DFT results

Formula	Space group	Method	Remark	Result
ZrAgAl	P-6m2, no. 187	r²SCAN	-	cell volume V (Z = 1) 55.92 Å³
YScInN3	I4mm, no. 107	MACE-MPA-0 (machine-learned potential)	-	volume of the conventional unit cell 158.8 Å³; number of formula units Z 2
NaAgHgGeSSe3	P1	GGA-PBEsol	-	unit-cell volume (Z = 1) 206.6 Å³
Hf2PtNiSn2	R3m, no. 160	GGA-PBEsol	-	unit cell volume (hexagonal axes) 353.6 Å³; number of formula units Z 3; volume per atom 19.64 Å³
HfSnO4	Cmmm	GGA-PBEsol	-	volume of the conventional unit cell (Z = 2) 148.3 Å³
Sc2ZrAlC	P4/mmm, no. 123	r²SCAN	-	unit cell volume (5 atoms) 91.00 Å³
K6Co2O7	P21/c, no. 14	r2SCAN+U	-	cell volume 542.4 Å³; number of atoms in the cell 30
CsPbSb	R3m, no. 160	GGA-PBEsol	-	unit-cell volume (hexagonal axes, Z = 3) 376.6 Å³
MnGa	Pm-3m, no. 221	MS-PBEl	-	unit cell volume (2 atoms) 28.29 Å³; volume per atom 14.14 Å³
Sn5Ge3O8	Cm, no. 8	rVV10	-	conventional cell volume 557.8 Å³; number of formula units Z 2
Pt2IrO6	Pnnm, no. 58	r²SCAN	-	unit cell volume (18 atoms) 193.1 Å³
AuPdSi2	Cmcm, no. 63	PET-OMat-S (machine-learned potential)	doubtful: it relaxed to a cell whose proportions differ from the given one's by over 8%	volume of the unit cell 262.1 Å³; number of formula units Z 4; volume per atom 16.38 Å³
Ru2SnSeS2	Pc, no. 7	GGA-PBE	-	unit cell volume 217.9 Å³; number of formula units Z 2
Ag2ZnGeSe4	I-4	MS2	-	unit-cell volume (16 atoms) 393.0 Å³
TiCuB	R-3m	r2SCAN-L	-	unit cell volume (hexagonal axes) 209.8 Å³; number of atoms in the cell 18; volume per atom 11.66 Å³
LiO2I	C2/c, no. 15	GGA-PBEsol	-	volume of the unit cell 217.6 Å³; number of atoms in the cell 16
orthorhombic Cr3C2	-	optB86b-vdW	-	unit cell volume 173.0 Å³; number of formula units Z 4
Pt3Ag2	P-3m1, no. 164	HSE	-	volume of the unit cell (5 atoms) 79.43 Å³
Co6MnO8	R-3m	PBE+U	-	volume of the unit cell (hexagonal axes, Z = 3) 464.4 Å³
YScN2	P2/m, no. 10	GGA-PBE	-	unit-cell volume 52.96 Å³; number of atoms in the cell 4; volume per atom 13.24 Å³
Pd2Au3CuSn6	C2/m, no. 12	r²SCAN	-	unit-cell volume (24 atoms) 506.8 Å³
AuCuAl4	Cmme, no. 67	PET-MAD-S 1.6 (machine-learned potential)	-	unit cell volume (Z = 4) 383.1 Å³
Y2Si3O9	P63/mcm, no. 193	LDA	-	unit cell volume (Z = 2) 362.7 Å³
Mg2PtAuSb2	P-4m2	PET-OMAD-S (machine-learned potential)	-	unit cell volume 128.5 Å³; number of formula units Z 1